Calculated properties

Q: What does r²SCAN give for tetragonal CsRb2PdF5 (space group P4/mbm)?
A: The theoretical direct band gap is 2.79 eV.

Task: estimate the r2SCAN+rVV10 result for orthorhombic CsAgNpSe3 (space group Cmcm).
Answer: principal component of the electric field gradient at the cesium site 5.88 ×10²¹ V/m², asymmetry parameter of the electric field gradient at Cs 0.15, size of the Cs NMR quadrupolar coupling CQ 0.488 MHz, highest nuclear quadrupole resonance frequency of cesium 0.104 MHz, principal component of the electric field gradient at the silver site -2.78 ×10²¹ V/m² and asymmetry parameter of the electric field gradient at Ag 0.55

Q: What does r²SCAN give for trigonal ZnO (space group P3m1) (-1.2% [11-20] uniaxial strain)?
A: The hole effective mass (harmonic mean over directions) is 0.593 mₑ, the median optical transition energy E_med is 7.990 eV, the energy difference ΔE with respect to the unstrained lattice is 0.594 meV per atom and the uniaxial normal stress (compression negative) is -1.349 GPa.
Experimentally, unstrained ZnO (P63mc) has a hole mass of 0.59 m_e (overall value).

Q: What does GGA-PBEsol give for trigonal ordered Rb0.5K1.5NaAs (space group P3m1)?
A: The lowest zone-center optical phonon frequency (negative if imaginary) is 49.54 cm-1.

Task: estimate the r²SCAN result for orthorhombic Sc2Zn3Ga (space group Pmm2).
Answer: modulus of rigidity (G) 64.4 GPa, Young's modulus E 156 GPa, Poisson's ratio 0.21, volumetric mass density 5.73 g/cm³, K 86.5 GPa and universal anisotropy index A^U 0.29

Task: estimate the r²SCAN result for V4Fe (space group C2/m).
Answer: N(EF) 0.85 per eV per atom

Q: What does r²SCAN give for cubic ordered Ta0.5Nb0.5Fe (space group Fm-3m)?
A: The Ta 5d partial density of states at the Fermi level per eV per Ta atom is 0.66, the Nb 4d partial density of states at the Fermi level per eV per Nb atom is 0.74 and the Fe 3d partial density of states at the Fermi level per eV per Fe atom is 0.49.

Q: What does r²SCAN give for tetragonal Y3PdZn2 (space group P4/mmm)?
A: The heat of formation is -0.6 eV per atom.

Task: estimate the r²SCAN result for tetragonal VPd9Al2 (space group P4/mmm).
Answer: Drude plasma frequency 2.85 eV, Fermi-surface rms average of vF 2.80 ×10⁵ m/s, figure of merit ρ0λ 19.2 ×10⁻¹⁶ Ω m², lowest free-carrier plasma energy 2.05 eV, largest principal value of ωp 3.18 eV and resistivity scaling figure of merit ρλ for the best axis 16.1 ×10⁻¹⁶ Ω m²

Task: estimate the r²SCAN result for tetragonal CaCoNiSi2 (space group P42/mmc).
Answer: unit-cell parameter a 3.907 angstrom, lattice parameter c 9.783 angstrom, volumetric mass density 4.756 g/cm³ and average distance from each atom to its closest neighbor 2.429 angstrom

Q: What does r2SCAN+rVV10 with HSE06 band edges give for P63/m Si3N4(11-20) on I-42d CdGeAs2(101)?
A: The valence band offset Ev(film) − Ev(substrate) is -0.694 eV and the conduction band offset Ec(film) − Ec(substrate) is 4.64 eV.

Q: What does N12 give for orthorhombic Mg3V2O8 (space group Cmce)?
A: The heat of formation is -2.5 eV per atom.

Q: What does r²SCAN give for triclinic LaNi4O(AsO3)(AsO4)2 (space group P1)?
A: The max. atomic moment is 1.62 Bohr magnetons, the μ_0M_s is 0.00 T and the energy of the lowest non-ferromagnetic order relative to the ferromagnetic state is -20 meV per magnetic atom.

Task: estimate the r²SCAN result for hexagonal SmPdIn (space group P-62m).
Answer: principal component of the electric field gradient at the indium site -4.94 ×10²¹ V/m², asymmetry parameter of the electric field gradient at In 0.12, size of the In NMR quadrupolar coupling CQ 92.2 MHz and highest nuclear quadrupole resonance frequency of indium 15.3 MHz

Q: What does r2SCAN+SOC give for rhombohedral NbW2Fe9 (space group R-3m)?
A: The magnetocrystalline anisotropy K is -4.39 MJ/m³, the magnetic anisotropy ΔE is -0.47 meV per magnetic atom and the spin contribution to the magnetization is 1.56 T.

Task: estimate the r2SCAN+rVV10 result for triclinic C26H24Cd2N6O14 (space group P-1).
Answer: nearest-neighbour bond length d(N–Cd) 2.23 angstrom

Q: What does r2SCAN+rVV10 give for monoclinic RhCuF6 (space group C2/m) (ordered C2/m structure with 33% unlike-atom pairs)?
A: The volumetric mass density is 4.889 g/cm³, the average distance from each atom to its closest neighbor is 1.918 angstrom, the unit-cell parameter a is 9.738 angstrom, the b-axis length is 8.152 angstrom, the lattice parameter c is 7.879 angstrom and the β (conventional cell) is 114.0 °.

Task: estimate the HSE result for C on Bi's site in Ca5Bi3F (space group I4/mcm) (site 8h at 0.34 0.84 0).
Answer: ε(0/-1) − Ev 0.00 eV and Ec − ε(0/-1) 0.42 eV

Task: estimate the HSE result for monoclinic ErCl3 (space group C2/m) (remark: 4f levels left out).
Answer: theoretical electronic band gap 6.2 eV

Q: What does HISS give for Mg3Hf2TiIr3Ga3 (space group Imm2)?
A: The theoretical minimum direct band gap is 1.835 eV.

Task: estimate the DD-RSH-CAM result for Ag(Al) in w-AlN.
Answer: emission FWHM at 300 K for electron capture in charge state -1 0.54 eV

Q: What does HSE give for monoclinic IrBr2Cl2 (space group P2/m)?
A: The theoretical direct band gap is 0.39 eV.

Q: What does r²SCAN give for orthorhombic In2W3O12 (space group Pbcn)?
A: The E(VB) − E(VB−1) is 0.00 eV.

Q: What does HSE give for F(N) in sinoite (Si2ON2)?
A: The ε(+2/0) − Ev is 2.67 eV, the Ec − ε(+2/0) is 3.91 eV, the ε(0/-1) − Ev is 4.47 eV, the Ec − ε(0/-1) is 2.12 eV, the ε(-1/-2) − Ev is 4.63 eV and the Ec − ε(-1/-2) is 1.96 eV.

Q: What does r2SCAN+rVV10 with HSE06 band edges give for Im-3m Nb(110) on Ibam SiSe2(010) (remark: this method failed a lab check: a barrier's change between two metals on one substrate)?
A: The Schottky barrier height for electrons is 1.32 eV and the Schottky barrier height for holes is 1.34 eV.

Q: What does vdW-DF3-opt2 give for cubic Laves phase YbAl2?
A: The atomic volume is 20 Å3/atom.

Q: What does MACE-MPA-0 (machine-learned potential) give for monoclinic ordered In0.25Ga0.25Al0.5Sb0.75As0.25 (space group Cm)?
A: The atomic volume is 24 Å3/atom.

Task: estimate the r2SCAN+U result for PbNpF6 (space group Fm-3m).
Answer: opposite-spin valence band edge below the VBM 1.04 eV and spin splitting between the conduction band edges 0.34 eV

Q: What does r²SCAN give for SrB2C2 (space group I4/mcm) (at 600 K)?
A: The cubic anharmonicity of the forces at classical thermal amplitudes as a percentage of the harmonic term is 17, the % of heat-carrying phonon scattering from 4ph processes is 9 and the wave-like tunneling share of κL in percent is 3.

Q: What does TM give for Cu2FeAl (space group Fm-3m) (remark: not the ground state)?
A: The D(E) averaged from about 0.2 eV below to about 0.2 eV above EF is 0.806 states/eV per atom, the mean Fermi velocity ⟨vF⟩ is 3.708 10⁵ m/s, the spin polarization near EF is -63.07 % and the maximum spin magnetic moment on a single atom is 2.672 Bohr magnetons.

Q: What does r2SCAN+rVV10 give for trigonal TlSb3F18 (space group P-3)?
A: The n-type DOS effective mass is 1.1 mₑ, the Nc at 300 K is 2.9e+19 cm⁻³, the E_CB2 − E_CB1 is 0.72 eV, the density-of-states mass md* for holes is 27 mₑ, the effective density of states in the valence band at 300 K is 3.5e+21 cm⁻³ and the E(VB) − E(VB−1) is 0.00 eV.

Task: estimate the r²SCAN result for monoclinic ordered Zr0.5Ti0.5Au3 (space group C2/m).
Answer: Zr 4d partial density of states at the Fermi level per eV per Zr atom 0.99, Ti 3d partial density of states at the Fermi level per eV per Ti atom 1.37 and Au 5d partial density of states at the Fermi level per eV per Au atom 0.084